Task: estimate the PBE+rVV10L result for MnPd (P4/mmm, No. 123).
Answer: net magnetic moment per formula unit 0.00 μB

Q: What does r2SCAN+rVV10 give for Ca₂PtInGaAs₃ (P3m1, No. 156)?
A: The net magnetic moment per formula unit is 0.00 μB.

Q: What does r2SCAN+rVV10 give for HgCd2SeS2 (I-4m2)?
A: The net magnetic moment per formula unit is 0.00 μB.

Task: estimate the GGA-PBEsol result for KAu₂Si₂ (I4/mmm, No. 139).
Answer: net magnetic moment per formula unit 0.00 μB

Q: What does r²SCAN give for Sr₈Mn₂As₂O₇ (R3̄m, No. 166)?
A: The net magnetic moment per formula unit is 0.00 μB.

Task: estimate the GGA-PBEsol result for Fe₅Ge (P3̄m1, No. 164).
Answer: net magnetic moment per formula unit 9.89 μB

Q: What does GGA-PBE give for RhPd₈As (C2/m, No. 12)?
A: The net magnetic moment per formula unit is 0.00 μB.

Q: What does HSE give for Fe₆TlGe (P4/mmm, No. 123) (remark: another spin order may be lower)?
A: The net magnetic moment per formula unit is 17.96 μB.

Q: What does r2SCAN+rVV10 give for LuCuTe₂ (R3m, No. 160)?
A: The net magnetic moment per formula unit is 0.00 μB.

Task: estimate the r²SCAN result for MnCu (P4/mmm, No. 123).
Answer: net magnetic moment per formula unit 0.00 μB

Task: estimate the r²SCAN result for MnReB8 (P2/m) (remark: another spin order may be lower).
Answer: net magnetic moment per formula unit 0.84 μB

Q: What does r²SCAN give for Na₄Ca₂GeSe₂ (P3̄m1, No. 164)?
A: The net magnetic moment per formula unit is 0.00 μB.